| Formula | Space group | Method | Remark | Net moment [μB/formula unit] |
|---|---|---|---|---|
| Fe1 O9 Sn2 Sr3 | No. 164 | MS-PBEl | - | 2.00 |
| Cr3AgN | P-4m2 | DFT-PBEsol | - | 0.00 |
| Ca1 O6 Ru1 Sr1 Ti1 | No. 47 | r2SCAN+rVV10 | another spin order may be lower | 0.88 |
| Ba1 S32 Sc29 Y2 | No. 123 | DFT-r2SCAN | - | 0.00 |
| copper indium telluride | No. 26 | r2SCAN+rVV10 | - | 0.00 |
| TlAgZr2Se5 | P21/m | r2SCAN+rVV10 | - | 0.00 |
| Ba1 O5 Y2 Zn1 | No. 62 | DFT-r2SCAN | - | 0.00 |
| As8 Fe7 Zn1 | No. 55 | DFT-r2SCAN | the magnetic order is undecided | 7.2 |
| Co1 Ni1 P2 Sr1 | No. 5 | SCAN+rVV10 | another spin order may be lower | 1.17 |
| KLiFe2Si4O12 | C2/m | r2SCAN+U | - | 0.00 |
| Rh1 Sc2 Si2 | No. 15 | DFT-r2SCAN | - | 0.00 |
| C1 P1 Sc3 | No. 63 | DFT-r2SCAN | - | 0.00 |
| Cu4 Gd1 In1 | No. 216 | DFT-r2SCAN | - | 0.00 |
| Au5 Ba12 Pd1 | No. 12 | r2SCAN+rVV10 | - | 1.07 |
| Co1 Fe2 Pd1 | No. 123 | DFT-PBE | another spin order may be lower | 7.63 |
| YGaSe2 | R-3m | r2SCAN+rVV10 | - | 0.00 |
| CoNiCu2 | R3m | DFT-HSE06 | - | 2.67 |
| Co1 Li1 S3 U1 | No. 11 | DFT-r2SCAN | - | 0.00 |
| Gd1 Se1 Te1 Tl1 | No. 160 | DFT-PBE | another spin order may be lower | 7.00 |
| Co1 Fe4 Ni1 Pd2 | No. 123 | PBEsol+SOC | another spin order may be lower | 13.52 |
| Ca4 Pd3 Si13 | No. 99 | DFT-r2SCAN | - | 0.00 |
| Ga1 Mn2 O6 | No. 62 | DFT-r2SCAN | - | 5.00 |
| BaFeO4 | Pnma | r2SCANh | - | 0.00 |
| F13 Rb2 | No. 2 | DFT-r2SCAN | - | 1.00 |
| B1 F6 La1 | No. 4 | r2SCAN+rVV10 | - | 0.00 |
| Cs8 Po1 | No. 87 | DFT-r2SCAN | - | 0.53 |
| Au1 Cd1 S2 | No. 2 | DFT-r2SCAN | - | 0.00 |
| Co1 Fe1 Ni1 Pt1 | No. 47 | optB88-vdW | - | 5.60 |
| Fe1 Gd1 Sb3 | No. 57 | DFT-r2SCAN | - | 0.00 |
| Ag1 Sb2 Y1 | No. 129 | DFT-r2SCAN | - | 0.00 |
| C2 Ge2 Sn1 V3 | No. 25 | DFT-HSE06 | doubtful: the cell isn't fully relaxed; another spin order may be lower | 4.58 |
| HgGeS | P21/m | r2SCAN+rVV10 | - | 0.00 |